Calculated properties

r2SCAN meta-GGA predicts that MnIrPt₆ in No. 139 (under biaxial strain of +2.4% in the (001) plane) has a density of states N(E) averaged over approximately EF ± 0.4 eV of 1.004 states/eV per atom, a largest atomic spin magnetic moment of 4.289 Bohr magnetons, a ΔE vs. the undeformed cell of 15.52 meV per atom and a mean in-plane stress σ∥ (positive = tensile) of 6.492 GPa. r2SCAN+U+rVV10 gives Co(OH)₂ (cobalt dihydroxide) in No. 12 a modulus of rigidity (G) of 38.4 GPa, an E of 96.8 GPa, a Poisson's ratio ν of 0.26, a mass density of 3.91 g/cm³, a bulk modulus of 61.6 GPa and a universal anisotropy factor AU of 0.50. Experimentally, Co(OH)2 (P-3m1) has a bulk modulus of 73.3 GPa. Experimentally, Co(OH)2 (β, C6 type, P-3m1) has a density of 3.81 g/cm³.